{"compound": "CdHg4S5", "space_group": "I-4", "method": "vdW-DF2", "unit cell volume (20 atoms) [Å³]": 587.5, "volume per atom [Å³]": 29.38}
{"compound": "HfOTi", "space_group": "P3m1, trigonal", "method": "r2SCAN meta-GGA", "conventional cell volume (3 atoms) [Å³]": 41.29, "volume per atom [Å³]": 13.76}
{"compound": "Mn₅Mo₅Si₆", "space_group": "Amm2, orthorhombic", "method": "r2SCAN meta-GGA", "volume of the unit cell [Å³]": 421.8, "number of atoms in the cell": 32}
{"compound": "Cl₆LuY", "space_group": "R3̄, rhombohedral", "method": "r²SCAN0", "cell volume (hexagonal axes, 24 atoms) [Å³]": 663.6}
{"compound": "CSnZr₂ MAX phase", "space_group": "P6₃/mmc, hexagonal", "method": "PET-MAD-S 1.6 (machine-learned potential)", "volume of the conventional unit cell [Å³]": 145.3, "number of formula units Z": 2, "volume per atom [Å³]": 18.16}
{"compound": "BeSe", "space_group": "P-3m1", "method": "rev-vdW-DF2", "cell volume [Å³]": 73.43, "number of atoms in the cell": 4}
{"compound": "InGa3Al2N6", "space_group": "P3m1", "method": "DFT-LDA", "volume of the unit cell (Z = 1) [Å³]": 137.9}
{"compound": "GaInTe₂", "space_group": "P6̄m2, hexagonal", "method": "MACE-MPA-0+D3(BJ) (machine-learned potential)", "cell volume V [Å³]": 258.3, "number of formula units Z": 2, "volume per atom [Å³]": 32.29}